Computed values

formula & symmetry & method & calculated bandgap E_g for a single spin orientation [eV] \\
\hline
Ag3PdCl8 & R-3m & HSE & 1.09 \\
NaCu2F8 & C2/m & HSE & 2.92 \\
Sr2YMn2O7 & P21/m & HSE & 4.29 \\
CaFe2O2(PO4)2 & Fddd & HSE & 3.15 \\
AgMnO3 & Im-3 & HSE & 1.36 \\
Ag3MoI2Br6 & C2/m & HSE & 2.68 \\
Ba6H8S & R-3 & HSE & 3.66 \\
Ag3SnBr2F6 & C2/m & HSE & 3.19 \\
BaMnNiAs2 & I-4m2 & HSE & 1.21 \\
Sr4CrRe2O12 & R-3m & HSE & 2.91 \\
PtAlCrO6 & P42nm & HSE & 3.15 \\
BaSrNiO4 & I4mm & HSE & 2.82 \\
TiCoPtAl & F-43m & HSE & 1.26 \\
YAg2F6 & Immm & HSE & 5.28 \\
BaNb2F11 & Ibam & HSE & 7.10 \\
Cu3MnSe4 & P-43m & HSE & 3.04 \\
CaY15O24 & C2 & HSE & 5.73 \\
Ba4GdPt3O12 & C2/m & HSE & 3.88 \\
Ag2CrF6 & P42/mnm & HSE & 5.46 \\
Cs2KNiBr6 & P-3m1 & HSE & 3.34 \\
Ba4NiFe3O12 & R-3m & HSE & 2.49 \\
CrP2S7 & C2 & HSE & 3.20 \\
Ba2ZnF7 & C2/c & HSE & 8.10 \\
NaNiTc2O8 & C2/m & HSE & 4.05 \\